We ran r²SCAN+U on Cu2AlCrO4 (P-3m1) (at 300 K) and found that its lattice heat conductivity is 54 W m⁻¹ K⁻¹, its lattice thermal conductivity without isotope scattering is 55 W m⁻¹ K⁻¹, its κ_ph with boundary scattering for 100 nm grains is 25 W m⁻¹ K⁻¹, its phonon thermal diffusivity is 19 mm²/s, its isochoric heat capacity per unit volume is 2.90 MJ/(m³ K) and its anharmonic phonon line width in % of frequency (heat-capacity-weighted average) is 1.2.
We ran r²SCAN+rVV10 on W2SeS3 (#6) (for T = 600 K) and found that its lattice heat conductivity is 29 W m⁻¹ K⁻¹, its lattice thermal conductivity without isotope scattering is 29 W m⁻¹ K⁻¹, its κ_ph with boundary scattering for 100 nm grains is 14 W m⁻¹ K⁻¹, its phonon thermal diffusivity is 13 mm²/s, its isochoric heat capacity per unit volume is 2.13 MJ/(m³ K) and its anharmonic phonon line width in % of frequency (heat-capacity-weighted average) is 0.41.
We ran DFT-r2SCAN on BiCd2O2(AsO4) (#36) and found that its effective electron mass in the c direction is 0.54 m_e, its electron effective mass along b is 1.5 m_e and its electron effective mass along the a axis is 2.4 m_e.
We ran r²SCAN+U on RbMnCmWO6 (P21) and found that its per-atom curium 5f orbital population (occupied states) is 7.1, its mean energy of filled Cm 5f states referenced to the top of the valence band is -1.59 eV, its n(W 5d) per atom summed over filled states is 3.0, its band center ε_5d − E_VBM of occupied W states is -5.46 eV, its n(O 2p) per atom summed over filled states is 5.0 and its band center ε_2p − E_VBM of occupied O states is -3.66 eV.
We ran r²SCAN+U on perovskite NaNiF3 and found that its average vibrational frequency of the sodium atoms is 189 1/cm, its average vibrational frequency of the nickel atoms is 240 1/cm and its average vibrational frequency of the fluorine atoms is 288 1/cm.
When Rb3P2Br9 (P-3m1) is calculated with DFT-HSE06, the calculated electronic band gap is 2.04 eV.
When FeIr3Ag2Rh10 (#25) (near pair) is calculated with BEEF-vdW, the near-Fermi-level density of states (DOS, window half-width ≈ 0.4 eV) is 1.260 states/eV per atom, the spin polarization around the Fermi energy is -4.38 % and the largest atomic spin magnetic moment is 3.080 μ_B.
We ran DFT (LDA) on Ga4Al2N5Sb (P3m1) (remark: doubtful: it includes the strain energy of another functional's geometry) and found that its E_form is -0.64 eV atom⁻¹.
We ran DFT-r2SCAN on Y4Au9Al13 (#187) and found that its bandwidth of hyperbolic dispersion is 0.00 eV and its avg. Im ε_inter for λ from 800 to 2500 nm is 46.
We ran r²SCAN+rVV10 shifted to the HSE06 gap on C14H20N2O3S (#2) and found that its refractive index n (λ → ∞) is 1.68, its ε_inf is 2.83, its index of refraction at 589 nm is 1.71, its long-wavelength Δn is 0.198, its birefringence value (Δn) at λ = 589 nm is 0.229 and its V-number is 30.
We ran DFT-r2SCAN on Sc2MgHfN (#123) and found that its principal component of the electric field gradient at the scandium site is -5.47 ×10²¹ V/m², its electric field gradient asymmetry η at the scandium nucleus is 0.31, its Sc quadrupolar coupling constant C_Q (absolute value) is 29.1 MHz, its highest zero-field quadrupole resonance frequency of the Sc nuclei is 6.17 MHz, its principal component of the electric field gradient at the magnesium site is 0.02 ×10²¹ V/m² and its principal component of the electric field gradient at the hafnium site is -41.8 ×10²¹ V/m².
We ran r²SCAN+rVV10 with HSE06 band edges on Mg on In's site in wurtzite InAs (P63mc) and found that its (0/-) CTL above the VBM is 0.04 eV and its (0/-) CTL below the CBM is 0.43 eV.
When a neutral missing tellurium atom in Td-WTe2 (lattice site 2a (0 0.66 0.09), μ_Te at the Te-rich limit) is calculated with r²SCAN+rVV10, the E_f is 2.28 eV.
We ran r²SCAN+rVV10 on Cs2TlNd3Te6 (#12) and found that its shear modulus is 17 GPa and its Young modulus is 44 GPa.
When Bi2AmO4I (P4/mmm) is calculated with r²SCAN shifted to the HSE06 gap, the index of refraction at 589 nm for light polarized perpendicular to the c-axis is 2.46 and the refractive index n_c at 589 nm is 2.35.
When Cd2TeSe (#160) is calculated with r²SCAN+rVV10, the hole effective mass in the ab plane is 0.40 m_e and the m*_h,∥c is 2.3 m_e.
When aluminum on the cobalt site in Mn2CoB2 (#65) (1 in every 6 substituted) is calculated with DFT-PBEsol, the substitutional energy is -0.42 eV.
We ran r²SCAN+rVV10 and r²SCAN on vacancy-ordered double perovskite Rb2TeCl6 (Fm-3m) and found that its α_e is 3.38, its stabilisation energy of the electron polaron is 74 meV, its polaron-renormalized electron effective mass is 1.2 m_e and its effective LO phonon energy ħω_LO is 21 meV.
We ran r²SCAN+rVV10 on the Ti2CCl2–single-layer phosphorene interface and found that its unrelaxed W_sep is 0.260 J/m2, its sheet-to-surface distance is 3.45 Å, its contact work function is 4.65 eV and its ΔE_vac on adding the sheet is 0.0873 eV.
We ran r²SCAN+rVV10 on NaYI4 (#10) and found that its energy above the convex hull is 15 meV per atom, its cohesive energy E_c is 3.44 eV atom⁻¹, its crystallographic density D_x is 4.39 g/cm3 and its energy of formation including the spin-orbit interaction is -1.540 eV atom⁻¹.
When Mo2RuPd (#139) is calculated with DFT-r2SCAN, the interband part of Im ε(ω) at a photon energy of 3 eV is 27 and the interband part of Im ε(ω) at a photon energy of 5 eV is 9.9.
When Ba4CaHf3O12 (#229) is calculated with DFT-r2SCAN, the T_MF is 244 K, the Weiss temperature θ_W is 222 K and the spin-wave bandwidth is 855 meV.
When Y4AgIn (#123) is calculated with DFT-r2SCAN, the unscreened Drude plasma energy is 3.12 eV, the minimum unscreened plasma energy over polarizations is 2.22 eV, the energy of the lowest plasmon mode is 12.04 eV, the LSPR quality factor −ε′/ε″ (λ = 633 nm) is 0.08, the absorptance averaged over the solar spectrum in the opaque limit is 45 % and the visible transmittance T_vis at a film thickness of 10 nm is 31 %.
We ran PET-OMat-S+D3(BJ) (machine-learned potential) on Ba3PtO4 (#139) ((001) plane strained biaxially by +1%) and found that its lowest zone-center optical phonon frequency (negative if imaginary) is 47.72 1/cm.
When Mn2Ir3Ge2 (#71) is calculated with DFT-r2SCAN, the net spin moment is 0.00 μB/atom.
When Mg2Pd3Zn4 (#12) is calculated with DFT-r2SCAN, the volume-normalized absorption cross section of a small nanosphere in water (400–700 nm) is 22 μm²/μm³ and the volume-normalized absorption cross section of a small nanosphere in water (700–1350 nm) is 3.9 μm²/μm³.
When Na2HgMnBr6 (#146) is calculated with DFT-HSE06, the calculated lowest direct bandgap is 2.36 eV and the calculated band gap in the presence of spin-orbit coupling is 2.34 eV.
When Pd2In3Ga (#224) is calculated with PET-MAD-S 1.6 (machine-learned potential), the V/N is 20.9 A^3/atom.
When Ac4Mg3Cd5Al8 (#115) (spin-orbit: if heavy) is calculated with the Boltzmann equation for a metal (on r²SCAN's electron-phonon coupling, with PBEsol's spin-orbit correction), the ρ_ph(300 K) from r2SCAN with any SOC correction is 17.36 μΩ·cm, the phonon-limited resistivity at room temperature along the most conductive direction (r2SCAN, with any spin-orbit correction) is 14.47 μΩ·cm, the resistivity anisotropy ρ_max/ρ_min (r2SCAN, with any spin-orbit correction) is 2.00, the r2SCAN electron mean free path at room temperature, including any spin-orbit correction is 15.1 nm, the Drude scattering time τ at room temperature is 18.3 fs and the r2SCAN resistivity of a square wire of width 8 nm at room temperature, including any spin-orbit correction is 41.2 μΩ·cm.
We ran r²SCAN+DMFT at 600 K with a fixed double counting, paramagnetic on Ti4Fe3Rh4Sn4 (#215) (double counting: fixed, bands: r2scan, kelvin: 600) and found that its paramagnetic DMFT band gap is 0.0 eV, its largest long-time local moment (z component, paramagnetic DMFT) is 1.08 μ_B and its largest single-axis instantaneous local moment from dynamical mean-field theory is 1.91 μ_B.
We ran r²SCAN+rVV10 with HSE06 band edges on fluorine on the selenium site in BaGa2Se4 (#66) (Wyckoff position 8l (0.24, 0.91, 0)) and found that its (+/0) CTL above the VBM is 1.91 eV, its (+/0) CTL below the CBM is 0.90 eV, its (0/-) CTL above the VBM is 2.01 eV and its (0/-) CTL below the CBM is 0.80 eV.
We ran DFT-r2SCAN on HfTiAs (#62) and found that its DOS at the Fermi level is 0.63 per eV per atom.